First-principles data

monoclinic BaBiO3 (C2/m), W substituting for Bi (site 2 of 2), 1 in 6 / hybrid DFT (HSE06) / computed largest eigenvalue gap in the neighborhood of the Fermi level 0.588 eV
strontianite (CO3Sr) (Pnma), O interstitial, at the chemical potential limit most favorable to the defect / r²SCAN with HSE06 band edges / formation energy at the VBM for charge state +1 2.15 eV / formation energy at the VBM for charge state 0 2.96 eV / formation energy at the VBM for charge state -1 5.73 eV / formation energy at the VBM for charge state -2 9.46 eV
GeSi10Sn3 (R3m) / r²SCAN-L (remark: doubtful: it includes the strain energy of another functional's geometry) / heat of formation 0.12 eV per atom
MgAgAs-type LuPtSb / DFT (r2SCAN) / K/G 2.03 / longitudinal sound velocity 3.99 km/s / transverse speed of sound 2.17 km/s / mean acoustic wave velocity 2.42 km/s / Debye characteristic temperature 255 K / minimum lattice thermal conductivity 0.58 W/m-K
F4Sn (I4/mmm), O-for-F substitution, Wyckoff 4c, x = 0, y = 0.5, z = 0 / r²SCAN+rVV10 with HSE06 band edges (remark: further charges may be stable) / (2+/0) CTL above the VBM 1.30 eV / (2+/0) CTL below the CBM 4.37 eV / (0/-) CTL above the VBM 3.41 eV / (0/-) CTL below the CBM 2.26 eV
Cs2RbKV2O7 (C2/m) / DFT (r2SCAN) / mean atomic volume 20.0 Å³/atom
Sc3Ni2Ru (P4/mmm) / DFT (r2SCAN) / R(450 nm) 39 % / R(550 nm) 36 % / R(633 nm) 47 % / R(650 nm) 49 %
Br6LiRb2Rh (P-3m1), +1% [11-20] uniaxial strain / DFT (r2SCAN) / mean atomic volume 30.5 Å³/atom